DFT results

1. Mn5Si3O12 garnet: LAK net magnetic moment 23.0 μB/formula unit
2. triclinic ferric titanate (P-1): r2SCAN+U magnetic moment 5.00 μB per formula unit
3. cubic Tl2AgCrF6 (Fm-3m): GGA-PBE net magnetic moment 0.00 μB per formula unit
4. rhombohedral FePd4Si2 (R-3m): GGA-PBEsol (remark: another spin order may be lower) total magnetic moment per formula unit 2.68 μB
5. monoclinic MnReB8 (P2/m): GGA-PBEsol (remark: another spin order may be lower) net moment per formula unit 0.57 μB
6. corundum-type indium oxide: HSE06 hybrid DFT magnetic moment 0.00 μB/formula unit
7. hexagonal BaPd2Zn3 (P6/mmm): r2SCAN meta-GGA net moment per formula unit 0.00 μB
8. Ba3(PO4)2 (R-3m): r2SCAN+rVV10 total spin moment 0.00 μB per formula unit
9. monoclinic YbSiN2 (P21/c): r2SCAN meta-GGA magnetic moment 0.00 μB/formula unit
10. tetragonal YMnCuP2 (I-4m2): SCAN+rVV10 (remark: not the ground state; doubtful: it relaxed to a cell whose proportions differ from the given one's by over 8%) total spin moment 3.42 μB/formula unit
11. rhombohedral Rb3LuBr6 (R-3c): r2SCAN+rVV10 net moment per formula unit 0.00 μB
12. β-lead dioxide: r2SCAN+rVV10 net moment 0.00 μB/formula unit
13. BaCu2O4 (I41/a): r2SCAN meta-GGA net moment 0.00 μB/formula unit
14. Y2WO6 (P212121): r2SCAN meta-GGA net magnetic moment 0.00 μB/formula unit
15. orthorhombic AgBaNdTe3 (Cmcm): GGA-PBE (remark: 4f moments left out) total magnetic moment 0.00 μB/formula unit
16. trigonal VZrPt2S8 (P3m1): HSE06+D3(BJ) (remark: another spin order may be lower) net magnetic moment 1.03 μB per formula unit